We ran r²SCAN+U on CoMg30NiO32 (#123) and found that its cell volume V is 595.2 Å³, its number of atoms in the cell is 64 and its volume per atom is 9.300 Å³.
We ran DFT (r2SCAN) on SrYScTe4 (Pnma) and found that its cell volume V (Z = 4) is 921.2 Å³.
We ran DFT (r2SCAN) on CoIr (#123) (remark: doubtful) and found that its cell volume V is 25.95 Å³, its number of formula units Z is 1 and its volume per atom is 12.98 Å³.
We ran optB86b-vdW on cubic CdIn2S4 and found that its cell volume V (Z = 8) is 1304 Å³ and its volume per atom is 23.29 Å³.
We ran DFT (PBEsol) on GaGeHSr (#156) and found that its cell volume V is 74.35 Å³ and its number of atoms in the cell is 4.
When Mo2Re2S5Te3 (#156) is calculated with r²SCAN+D3(BJ), the cell volume V is 244.3 Å³ and the number of formula units Z is 1.
When PmRb2Te4U (#10) is calculated with r²SCAN+rVV10, the cell volume V is 309.8 Å³ and the number of atoms in the cell is 8.
When B2O6ScSm (#148) is calculated with hybrid DFT (HSE06), the cell volume V (hexagonal axes, 30 atoms) is 338.7 Å³.
We ran r²SCAN+rVV10 on O11S4 (#1) and found that its cell volume V is 199.0 Å³ and its number of formula units Z is 1.
When AgCa4Pd3 (#25) is calculated with DFT (PBEsol), the cell volume V (8 atoms) is 186.4 Å³.
We ran r²SCAN+U on CuBeAlO4 (Pnma) and found that its cell volume V (28 atoms) is 237.2 Å³.
We ran vdW-DF-cx on Co3S4 (#227) and found that its cell volume V is 777.3 Å³, its number of atoms in the cell is 56 and its volume per atom is 13.88 Å³.
We ran DFT (r2SCAN) on Nb2InSn (Cm) and found that its cell volume V is 3266 Å³, its number of formula units Z is 38 and its volume per atom is 21.49 Å³.
We ran DFT (PBEsol) on LaAlGe (I41md) and found that its cell volume V is 273.7 Å³ and its number of formula units Z is 4.
We ran DFT (PBE) on Nb3W (#225) and found that its cell volume V is 279.1 Å³ and its number of atoms in the cell is 16.
When Ba2Bi2O7 (#12) is calculated with DFT (r2SCAN), the cell volume V (Z = 2) is 477.3 Å³ and the volume per atom is 21.70 Å³.
We ran DFT (PBEsol) on Al2Mn3Zr (#123) (remark: doubtful: it relaxed to a cell whose proportions differ from the given one's by over 8%) and found that its cell volume V is 82.14 Å³ and its number of formula units Z is 1.
We ran PET-MAD-S 1.6 (machine-learned potential) on Se3W (#12) (remark: doubtful) and found that its cell volume V (32 atoms) is 737.6 Å³ and its volume per atom is 23.05 Å³.
We ran DFT (r2SCAN) on BaGe2Zn2 (#139) and found that its cell volume V (Z = 2) is 216.1 Å³.
When Ag2S2SiTe2Zn (#5) is calculated with PET-OMat-S (machine-learned potential), the cell volume V is 408.8 Å³ and the number of atoms in the cell is 16.
When MnSeO4 (Cmcm) is calculated with r²SCAN+U, the cell volume V is 317.0 Å³ and the number of atoms in the cell is 24.
We ran SCAN+rVV10 on BaPdSiZn2 (#107) and found that its cell volume V is 202.2 Å³, its number of atoms in the cell is 10 and its volume per atom is 20.22 Å³.
We ran GFN1-xTB (tight binding) on GaN and found that its cell volume V is 51.85 Å³, its number of atoms in the cell is 4 and its volume per atom is 12.96 Å³.
We ran GFN1-xTB (tight binding) on Ti4AlCN4 (R3m) and found that its cell volume V (hexagonal axes) is 263.7 Å³ and its number of atoms in the cell is 30.